DFT results

## Na₃V₄B₁₀F₂ (space group R3̄m, No. 166)
r2SCAN results
magnetic moment: 0.00 μB/formula unit

## MnRhPtAl (space group F4̄3m, No. 216)
r2SCAN-L results
remark: another spin order may be lower
total magnetic moment: 4.80 μB/formula unit

## monoclinic CrCl₃
PBE0 results
net magnetic moment: 3.0 μB/formula unit

## Ba₄PdTe₃ (space group Im3̄m, No. 229)
r2SCAN+rVV10 results
total spin moment: 0.00 μB per formula unit

## thortveitite-type Mn₂V₂O₇
MN15 results
net moment per formula unit: 10.00 μB

## MnNi (space group P4/mmm, No. 123)
vdW-DF3-opt2 results
remark: in its own antiferromagnetic order
total magnetic moment per formula unit: 0.00 μB

## CrAg5 (space group Cmmm)
rVV10 results
remark: another spin order may be lower
net magnetic moment: 4.28 μB per formula unit

## In₁₆O₁₇ (space group Amm2, No. 38)
r2SCAN results
total spin moment per formula unit: 0.00 μB

## SrMg₃In (space group P6₃/mmc, No. 194)
r2SCAN results
net magnetic moment: 0.00 μB per formula unit

## MgPtIn (space group F4̄3m, No. 216)
PBEsol results
M_tot: 0.00 μB per formula unit

## MgPtTaO₆ (space group P4₂nm, No. 102)
r2SCAN results
total spin moment: 1.00 μB/formula unit

## L12 Fe₃Ga
PBE results
total magnetic moment: 6.87 μB/formula unit

## Cr₄Zn₂CAs (space group P3̄m1, No. 164)
r2SCAN results
remark: another spin order may be lower
magnetic moment: 10.33 μB/formula unit

## Ni₃Ga (space group Pm3̄m, No. 221)
PBEsol results
magnetic moment per formula unit: 0.76 μB

## MnNiPI (space group P3m1, No. 156)
PBEsol results
remark: another spin order may be lower
magnetic moment per formula unit: 3.04 μB

## α-MnSe (space group Fm-3m)
r2SCAN results
remark: not the ground state
total spin moment: 4.99 μB/formula unit

## Sc₅S₇ (space group P1̄, No. 2)
r2SCAN results
total magnetic moment: 0.00 μB per formula unit

## NbW₄ (space group R3̄m, No. 166)
r2SCAN results
magnetic moment per formula unit: 0.00 μB

## CoBi₂SnO₆ (space group R3, No. 146)
r2SCAN results
remark: other calculations of this phase find no net moment
magnetic moment: 3.0 μB/formula unit

## Rb₅AgI₄ (space group I4/mmm, No. 139)
r2SCAN+rVV10 results
total spin moment per formula unit: 0.00 μB

## Al₂RuFeO₆ (space group C2/m, No. 12)
SCAN results
remark: another spin order may be lower
total spin moment per formula unit: 6.40 μB

## Si₃As₄ (space group P4̄3m, No. 215)
r2SCAN results
magnetic moment: 0.00 μB per formula unit

## cubic elpasolite Cs₂LiLaBr₆
r2SCAN+rVV10 results
net moment: 0.00 μB/formula unit

## MgTi₃C₂N₂ (space group I4/mmm, No. 139)
r2SCAN results
net moment: 0.00 μB/formula unit

## AlO(OH) (space group Pnma, No. 62)
r2SCAN results
net moment: 0.00 μB/formula unit

## MnO (space group P4₂/mmc, No. 131)
PBE+U results
remark: not the ground state
net magnetic moment: 4.91 μB per formula unit

## V₅Mo (space group C2/m, No. 12)
r2SCAN results
net magnetic moment: 0.00 μB per formula unit

## Zn₂Al₂Se₅ (space group C2, No. 5)
r2SCAN results
total magnetic moment per formula unit: 0.00 μB

## Ca₄Ni₁₁FeO₁₆ (space group P1, No. 1)
r2SCAN+U results
net magnetic moment: 0.00 μB/formula unit

## WMoO₆ (space group P2₁/c, No. 14)
r2SCAN+U+rVV10 results
magnetic moment: 0.00 μB/formula unit

## LaMg₆Zn₄ (space group P6̄m2, No. 187)
r2SCAN results
net moment: 0.00 μB/formula unit

## UBiTe (space group P4/nmm, No. 129)
r2SCAN results
total spin moment: 2.83 μB/formula unit